First-principles data

compound & symmetry & theory & result \\
\hline
M'-TaYO4 & P2/c, no. 13 & HSE06 hybrid DFT & volume of the conventional unit cell 147.1 Å³; number of formula units Z 2 \\
hexagonal ReC2 & P63/mmc, no. 194 & rSCAN & volume of the conventional unit cell 57.49 Å³; number of formula units Z 2; volume per atom 9.582 Å³ \\
rhombohedral CrMn3S6 & R-3, no. 148 & r2SCAN meta-GGA & volume of the conventional unit cell (hexagonal axes) 547.5 Å³; number of formula units Z 3; volume per atom 18.25 Å³ \\
NaLiIn2Te4 & I-4 & r2SCAN+rVV10 & volume of the conventional unit cell 565.1 Å³; number of formula units Z 2 \\
Mg4La4BiAs3O2 & Amm2 & MACE-MPA-0 (machine-learned potential) & volume of the conventional unit cell 608.2 Å³; number of atoms in the cell 28; volume per atom 21.72 Å³ \\
monoclinic InAlZn2La2 & Cm, no. 8 & r2SCAN meta-GGA & volume of the conventional unit cell (12 atoms) 291.2 Å³ \\
rock salt ZrN & Fm-3m, no. 225 & DFT (PBEsol) & volume of the conventional unit cell (Z = 4) 94.45 Å³ \\
CaCu5-type Cu5Y & - & DFT (PBE) & volume of the conventional unit cell 90.89 Å³; number of formula units Z 1 \\
BeAg2GeSe4 & I-4 & DFT (PBEsol) & volume of the conventional unit cell 358.4 Å³; number of formula units Z 2 \\
MgZrCu & P4/nmm & PET-OMat-S (machine-learned potential) & volume of the conventional unit cell 113.2 Å³; number of formula units Z 2 \\
orthorhombic InBiSe & Pnma, no. 62 & HSE06 hybrid DFT & volume of the conventional unit cell 382.4 Å³; number of formula units Z 4 \\
monoclinic SnHfO4 & P2/c, no. 13 & r2SCAN+rVV10 & volume of the conventional unit cell (12 atoms) 143.9 Å³ \\
TlAg3Se2 & C2/m & DFT (PBE) & volume of the conventional unit cell 591.5 Å³; number of formula units Z 4 \\
orthorhombic AlB3N4 & Pmm2, no. 25 & PBE+D3 & volume of the conventional unit cell 82.98 Å³; number of atoms in the cell 8 \\
PdAg2S & Cmcm & r2SCAN meta-GGA & volume of the conventional unit cell (16 atoms) 277.9 Å³ \\
rock salt CaO & - & DFT (PBE) & volume of the conventional unit cell (8 atoms) 112.4 Å³ \\